DFT results

Compound & Space group & Case & Method & Remark & Result \\
\hline
GaSbO4 & I41md & - & DFT (r2SCAN) & - & formation energy -1.80 eV per atom \\
ZnSn$_{2}$Se$_{4}$ (zinc tin selenide) & C2 & - & r2SCAN+rVV10 and r2SCAN & - & elastic constant (C46) -0.2 GPa \\
ordered KSe$_{0.5}$S$_{0.5}$ & P6$_{3}$mc & - & AM05 & - & formation energy -0.89 eV per atom \\
SrAl & R-3m & - & DFT (r2SCAN) & doubtful & Drude plasma energy (along c) 1.339 eV \\
Ba$_{3}$Pb$_{2}$B$_{3}$O$_{9}$Br & C222$_{1}$ & - & DFT (r2SCAN) & - & gap slope with pressure -45.5 meV/GPa; calculated gap slope with log volume 2.38 eV; calculated least direct gap slope with log volume 3.04 eV; hydrostatic bulk modulus 52.2 GPa \\
CaMgPt$_{2}$Al$_{2}$ intermetallic & P-3m1 & - & DFT (r2SCAN) & - & states at the Fermi level per eV per atom of its element (Ca 3d) 0.30; states at the Fermi level per eV per atom of its element (Pt 5d) 0.22; states at the Fermi level per eV per atom of its element (Al 3p) 0.60 \\
K$_{6}$PaO$_{6}$ (potassium protactinium oxide) & R-3 & - & DFT (r2SCAN) & - & electron effective mass 21.00 electron masses \\
Ba$_{2}$ZnHfTe$_{5}$ (barium zinc hafnium telluride) & Cmc2$_{1}$ & - & DFT (r2SCAN) & - & r2SCAN gap without the coupling 0.48 eV \\
FePd$_{4}$Ni$_{4}$ intermetallic & I4/mmm & - & EAM (force field) & - & lowest optical phonon at the zone centre (negative if imaginary) 107.1 cm⁻¹ \\
D0a Cu$_{3}$Al(021) with a tetragonal BaNb$_{4}$O$_{6}$(001) overlayer & - & - & r2SCAN+rVV10 & - & work of separation 1.48 J/m²; shortest distance across 2.01 Å; contact potential -1.65 eV \\
trigonal CaSb$_{2}$O$_{6}$(10-11) with a monoclinic Ag$_{2}$ZnSiO$_{4}$(010) overlayer & - & - & r2SCAN+rVV10 with HSE06 band edges & - & valence offset (film less substrate) 1.23 eV; conduction offset (film less substrate) -1.40 eV \\
ordered Ga$_{0.75}$Al$_{0.25}$N & Pm & O atom occupying a N lattice site (O$_{N}$), 1b lattice site, (x, y, z) = (0.87, 0.5, 0.16), growth limit where this defect forms most easily & r2SCAN with HSE06 band edges & - & formation energy with Fermi level at valence band top (charge +1) -1.51 eV; formation energy with Fermi level at valence band top (charge 0) 2.17 eV; formation energy with Fermi level at valence band top (charge -1) 6.41 eV \\
Cu$_{15}$Al$_{4}$Sn intermetallic & P4/mmm & - & DFT (r2SCAN) & - & width of hyperbolic range 0.00 eV; mean interband ε2 from 800 to 2500 nm 15 \\
KAuSe (potassium gold selenide) & Cmcm & K vacancy defect (Vac$_{K}$), in the growth regime where the defect forms most readily & r2SCAN+rVV10 with HSE06 band edges & further charges may be stable & formation energy with Fermi level in mid gap 0.20 eV \\
MgRh$_{2}$Al intermetallic & Fm-3m & - & hybrid DFT (HSE06) & - & calculated band gap 0.00 eV \\
Mo2Ga2C & P63/mmc & at 300 K & DFT (r2SCAN) & - & median free path (heat carriers) 24 nm; median speed (heat carriers) 2.6 km/s; median lifetime (heat carriers) 11 ps \\